With r2SCAN+rVV10, we obtain for glassy Sb49Te32In19 (remark: a learned potential made the glass; its conductivities tend to be high) a 300 K min. thermal conductivity (Cahill-Pohl) of 0.28 W/m·K, a Cahill minimum lattice thermal conductivity κ_min at high temperature of 0.28 W/m·K, a longitudinal speed of sound of 2.49 km/s and a shear-wave velocity VS of 1.37 km/s.
Calculations on a dilute substitutional fluorine impurity at the carbon site in orthorhombic Mo2C with r²SCAN (remark: with a chemical potential of -0.4 eV for the replaced atom) yield a heat of solution with respect to the pure elemental solute of 0.99 eV.
With rVV10, we obtain for monoclinic NbW2S3Se3 (space group Cm) a cell volume per atom of 20.4 Å^3/atom.
Calculations on monoclinic Cu7Pd24InS14(001) surface (space group Cm) with the study of adsorption in HSE06 (starting from r2SCAN's structures) yield a H adsorption energy (HSE06) of -0.45 eV.
Calculations on rhombohedral La3Fe7Al2 (space group R-3m) with r²SCAN yield a bare plasma frequency ωpl of 1.63 eV, an rms Fermi velocity ⟨v_F²⟩^(1/2) of 1.59 ×10⁵ m/s, a λ × ρ0 of 32.4 ×10⁻¹⁶ Ω m², a lowest free-carrier plasma energy of 1.60 eV, a plasma frequency along the direction where it is highest of 1.70 eV and a ρλ product along the best axis of 30.6 ×10⁻¹⁶ Ω m².
Calculations on SrYAlTiO6 (space group Pc) with MS2 yield a cell volume per atom of 10.9 Å^3/atom.
With r2SCAN+rVV10, we obtain for tetragonal Cs2SeBr4Cl2 (space group I4/mmm) an rms displacement of Cl along c at 298 K of 0.135 angstrom and a u_rms,⊥c(Cl, 298 K) of 0.179 angstrom.
Calculations on amorphous As38Ge32Te30 with r2SCAN+rVV10 (remark: a learned potential made the glass; its conductivities tend to be high) yield a 300 K min. thermal conductivity (Cahill-Pohl) of 0.34 W/m·K, a Cahill minimum lattice thermal conductivity κ_min at high temperature of 0.35 W/m·K, a longitudinal speed of sound of 2.76 km/s and a shear-wave velocity VS of 1.56 km/s.
Calculations on zinc-blende ZnSe (space group F-43m) (under uniaxial strain of -3% in the [001] direction) with SOGGA yield a total energy per atom referenced to zero strain of 3.129 meV per atom and a uniaxial stress (tension positive) of -1.341 GPa.
With r2SCAN+rVV10 and r2SCAN, we obtain for HfSe3 (space group P21/m) a frequency of the most intense IR-active phonon of 155 cm-1, an absolute infrared intensity of the most intense band of 300 km/mol, a total intensity of the IR-active modes of 454 km/mol and a highest polar LO phonon frequency of 294 cm-1.
With r²SCAN, we obtain for Zn2RhO4 (space group P4122) an E_f of -1.29 eV atom⁻¹.
With r²SCAN, we obtain for AgAlSe2 (space group P42/m) an energy per atom referenced to the I-42d structure of 69.94 meV per atom.
Calculations on triclinic C14H24N6O12S2Zn (space group P-1) with r2SCAN+rVV10 yield an electron DOS effective mass of 8.5 m₀, a 300 K effective density of conduction-band states NC of 6.2e+20 cm^-3, an energy separation between the two lowest conduction bands of 0.02 eV, a mh* of 8.8 m₀, a valence band DOS mass of 6.8 m₀ and a hole effective density of states (Nv) at 300 K of 4.5e+20 cm^-3.
Calculations on the (110) surface of ZnB2O4 (space group I-4) with r²SCAN yield a surface formation energy of 1.37 J m⁻².
With r2SCAN+SOC, we obtain for ZrPdSi (space group Pnma) (remark: The undoped crystal's own electrons and holes change the coefficient by 10 μV/K or more up to 10²¹ per cm³ at 300 K, up to 10²¹ at 600 K and up to 10²¹ at 900 K, and the second set's often at heavier doping and lower temperature too. Those values, of which some even have their sign reversed, hang on the overlap, and on giving electrons and holes the same relaxation time. HSE06 gives these bands no gap) an intrinsic σ/τ along the a axis at 300 K of 17 ×10¹⁸ per Ω m s, an intrinsic σ/τ along the a axis at 600 K of 21 ×10¹⁸ per Ω m s, an intrinsic σ/τ along the a axis at 900 K of 26 ×10¹⁸ per Ω m s, a conductivity-to-relaxation-time ratio (undoped, b direction, 300 K) of 31 ×10¹⁸ per Ω m s, a conductivity-to-relaxation-time ratio (undoped, b direction, 600 K) of 36 ×10¹⁸ per Ω m s and a conductivity-to-relaxation-time ratio (undoped, b direction, 900 K) of 44 ×10¹⁸ per Ω m s.
Calculations on tetragonal Hf2Pt2InBi (space group I-42d) (temp. 600 K) with r²SCAN yield a κL ∥ a (within one 100 nm grain) of 2.9 W/m·K, a single-grain lattice thermal conductivity κl (b axis, 100 nm grain) of 2.9 W/m·K and a κL ∥ c (within one 100 nm grain) of 2.6 W/m·K.